| Compound | Symmetry | Method | Distance to the convex hull [meV per atom] | Cohesive energy Ec [eV/atom] | Volumetric mass density [g/cm³] | Formation enthalpy with spin-orbit coupling [eV/atom] |
|---|---|---|---|---|---|---|
| Cs2PbI3Cl | Immm | r2SCAN+rVV10 | 40 | 2.96 | 4.38 | -1.441 |